First-principles data

NbO12P4 [C2/c, #15], at 300 K by r²SCAN => constant-volume heat capacity 1.95 MJ/(m³ K)
HfTi2Pd4Sb4 [I-42m], at 600 K by r²SCAN => κL 4.0 W/mK, κL (isotopically pure) 4.0 W/mK, lattice contribution to the thermal conductivity with 100 nm grains 2.5 W/mK, lattice thermal diffusivity αL 2.1 mm²/s, constant-volume heat capacity 1.89 MJ/(m³ K), heat-capacity-weighted anharmonic phonon linewidth as a percentage of frequency 1.3
CdCs2F6Rb [Fm-3m, #225] by r²SCAN => Cs 5p electron count per atom (filled states) 6.0, DOS-weighted average of E − EF over occupied Cs 5p states -5.60 eV, Rb 4p electron count per atom (filled states) 5.9, DOS-weighted average of E − EF over occupied Rb 4p states -7.54 eV, Cd 4d electron count per atom (filled states) 9.7, DOS-weighted average of E − EF over occupied Cd 4d states -5.72 eV
BaSrNi [P21/m] by r²SCAN+rVV10 => mean Bader effective charge QB of Ba 0.70 e, mean Bader effective charge QB of Sr 0.51 e, mean Bader effective charge QB of Ni -1.22 e
Pt9Ga2Sb [P4/mmm] by r²SCAN => DOS at EF 0.44 per eV per atom
Ga2MgSe4 [Fd-3m, #227], on the lattice of MgSc2Se4 by GGA-PBEsol => softest optical mode frequency at q = 0 (negative if unstable) 52.34 cm-1
Pb8Te [I4/mmm] by r²SCAN => Fermi-level density of states g(EF) in the presence of SOC 0.55 per eV per atom
PrRu4Sb12 [Im-3] by r²SCAN => Fermi-level density of states g(EF) in the presence of SOC 0.47 per eV per atom
Ag4Au3 [Immm, #71], +2.25% uniaxial strain along [100] by GGA-PBEsol => near-Fermi-level density of states (DOS, window half-width ≈ 0.2 eV) 0.253 states/eV per atom, strain energy per atom 1.870 meV atom⁻¹, stress along the uniaxial loading direction (positive for tension) 1.721 GPa
SrMgTiPt2 [I-4m2] by r²SCAN => Sr 4d contribution to N(EF) in states per eV per Sr atom 0.48, Ti 3d contribution to N(EF) in states per eV per Ti atom 1.85, Pt 5d contribution to N(EF) in states per eV per Pt atom 0.18
B2Ir2Sr [Fddd, #70], (001) surface, outermost layer Ir, subsurface SrB2 by r²SCAN => outward relaxation of surface Ir atoms relative to the slab center -0.26 Å
F4Mn3O2 [C2/m, #12] by r²SCAN+U => first-neighbor distance r(Mn–O) 1.84 Å, first-neighbor distance r(Mn–F) 1.97 Å